| Compound | Space group | Functional | Gap slope with pressure [meV/GPa] | Theoretical gap slope with log volume [eV] | Theoretical least direct gap slope with log volume [eV] | Hydrostatic bulk modulus [GPa] |
|---|---|---|---|---|---|---|
| ordered InTe0.75Se0.25 | #31 | r2SCAN+rVV10 | -1120 | 9.41 | 10.4 | 8.4 |